Computed values

Q: What does r²SCAN give for SrY2GeN4 [Cmcm]?
A: The energy above hull is 68 meV/atom, the cohesive energy is 5.41 eV/atom and the density is 5.51 g/cm³.

Task: estimate the r2SCAN+U result for wadsleyite-type Co2SiO4.
Answer: energy above hull 23 meV/atom and density 5.03 g/cm³
Measurements on it find a density of 5.05 g/cm³ (beta (modified spinel)).

Q: What does r²SCAN give for K3Tl3ZnF8 [R-3m]?
A: The energy above hull is 59 meV/atom, the cohesive energy is 3.58 eV/atom, the density is 5.23 g/cm³ and the formation energy with spin-orbit coupling is -2.388 eV/atom.

Task: estimate the r²SCAN result for BaBiBS4 [C2/m].
Answer: energy above hull 0.0 meV/atom, cohesive energy 4.30 eV/atom, density 4.50 g/cm³ and formation energy with spin-orbit coupling -1.070 eV/atom

Task: estimate the r2SCAN+rVV10 result for Cs2RbTl3I6 [#12].
Answer: energy above hull 37 meV/atom, cohesive energy 2.72 eV/atom, density 5.01 g/cm³ and formation energy with spin-orbit coupling -1.161 eV/atom

Task: estimate the r²SCAN result for ZnCO3 [#62].
Answer: energy above hull 49 meV/atom, cohesive energy 5.05 eV/atom and density 4.32 g/cm³
In experiments on ZnCO3 (phase not stated), the density is 4.4 g/cm³ (hexagonal).

Q: What does r2SCAN+U give for La2NiTiO6 [P21/c]?
A: The energy above hull is 0.0 meV/atom and the density is 6.55 g/cm³.

Task: estimate the r2SCAN+rVV10 result for NaCdAlCl6 [#149].
Answer: energy above hull 31 meV/atom, cohesive energy 3.33 eV/atom and density 2.96 g/cm³

Q: What does r2SCAN+rVV10 give for TlCeS2 [#166]?
A: The energy above hull is 0.0 meV/atom, the cohesive energy is 4.89 eV/atom, the density is 6.03 g/cm³ and the formation energy with spin-orbit coupling is -1.636 eV/atom.

Q: What does r2SCAN+rVV10 give for Cs3K2TlBr6 [#12]?
A: The energy above hull is 36 meV/atom, the cohesive energy is 3.10 eV/atom, the density is 3.94 g/cm³ and the formation energy with spin-orbit coupling is -1.797 eV/atom.

Q: What does r²SCAN give for TaNbIr2Ge2 [#6]?
A: The energy above hull is 0.0 meV/atom, the cohesive energy is 6.78 eV/atom, the density is 12.45 g/cm³ and the formation energy with spin-orbit coupling is -0.716 eV/atom.

Task: estimate the r2SCAN+rVV10 result for C4H10Cu2I2N2 [#15].
Answer: energy above hull 152 meV/atom, cohesive energy 3.93 eV/atom, density 3.39 g/cm³ and formation energy with spin-orbit coupling -0.177 eV/atom

Task: estimate the r2SCAN+U result for MgTi14O25 [#15].
Answer: energy above hull 3 meV/atom and density 3.87 g/cm³

Task: estimate the r²SCAN result for Ti2PdPtSn2 [#6].
Answer: energy above hull 1 meV/atom, cohesive energy 5.06 eV/atom, density 8.93 g/cm³ and formation energy with spin-orbit coupling -0.782 eV/atom

Task: estimate the r2SCAN+rVV10 result for NbIBr3Cl [#2].
Answer: energy above hull 9 meV/atom, cohesive energy 3.35 eV/atom, density 4.30 g/cm³ and formation energy with spin-orbit coupling -1.015 eV/atom

Q: What does r²SCAN give for CsOsF6 [R-3m]?
A: The energy above hull is 0.0 meV/atom, the cohesive energy is 4.19 eV/atom, the density is 4.88 g/cm³ and the formation energy with spin-orbit coupling is -2.428 eV/atom.

Q: What does r2SCAN+rVV10 give for CsAlS3 [#9]?
A: The energy above hull is 30 meV/atom, the cohesive energy is 3.97 eV/atom and the density is 2.97 g/cm³.

Task: estimate the r2SCAN+U result for FePa(PO4)2 [#2].
Answer: energy above hull 72 meV/atom, density 5.19 g/cm³ and formation energy with spin-orbit coupling -2.705 eV/atom

Task: estimate the r2SCAN+rVV10 result for CsYCdTe3 [Cmcm].
Answer: energy above hull 0.0 meV/atom, cohesive energy 3.64 eV/atom, density 5.37 g/cm³ and formation energy with spin-orbit coupling -1.301 eV/atom

Task: estimate the r2SCAN+U result for MgGaTiO4 [#91].
Answer: energy above hull 30 meV/atom and density 4.62 g/cm³

Task: estimate the r2SCAN+U result for V3(PO4)4 [#14].
Answer: energy above hull 23 meV/atom and density 3.07 g/cm³

Task: estimate the r²SCAN result for MgSeO4 [#63].
Answer: energy above hull 0.0 meV/atom, cohesive energy 4.17 eV/atom and density 3.83 g/cm³

Task: estimate the r2SCAN+U result for TlNi(BO3)2 [#148].
Answer: energy above hull 48 meV/atom, density 6.37 g/cm³ and formation energy with spin-orbit coupling -1.759 eV/atom

Task: estimate the r2SCAN+U result for Er3Fe5O12 garnet (remark: 4f levels left out).
Answer: energy above hull 4 meV/atom, density 6.92 g/cm³ and net moment without 4f moments 5 μB per formula unit
As measured, it has a density of 6.87 g/cm³ (garnet, X-ray density).

Task: estimate the r2SCAN+U result for Pb5Ti5O14 [#1].
Answer: energy above hull 108 meV/atom, density 7.41 g/cm³ and formation energy with spin-orbit coupling -2.372 eV/atom

Task: estimate the r²SCAN result for Ra2As6O11 [#1].
Answer: energy above hull 0.0 meV/atom, cohesive energy 4.47 eV/atom, density 5.36 g/cm³ and formation energy with spin-orbit coupling -1.764 eV/atom

Task: estimate the r2SCAN+U result for K4Co(PO4)2 [#12].
Answer: energy above hull 5 meV/atom and density 3.14 g/cm³

Q: What does r2SCAN+rVV10 give for Rb2AsH [#63]?
A: The energy above hull is 0.0 meV/atom, the cohesive energy is 2.23 eV/atom and the density is 2.92 g/cm³.

Task: estimate the r2SCAN+rVV10 result for Tl2AgSbCl6 [#14].
Answer: energy above hull 11 meV/atom, cohesive energy 2.92 eV/atom, density 5.12 g/cm³ and formation energy with spin-orbit coupling -1.025 eV/atom

Q: What does r2SCAN+rVV10 give for Bi2AlS4Cl [#12]?
A: The energy above hull is 11 meV/atom, the cohesive energy is 3.65 eV/atom, the density is 5.66 g/cm³ and the formation energy with spin-orbit coupling is -0.766 eV/atom.

Q: What does r²SCAN give for alpha-Ga4GeO8?
A: The energy above hull is 1 meV/atom, the cohesive energy is 4.94 eV/atom and the density is 5.65 g/cm³.

Task: estimate the r2SCAN+rVV10 result for CsUH2Br8 [#2].
Answer: energy above hull 0.0 meV/atom, cohesive energy 3.14 eV/atom, density 4.52 g/cm³ and formation energy with spin-orbit coupling -1.204 eV/atom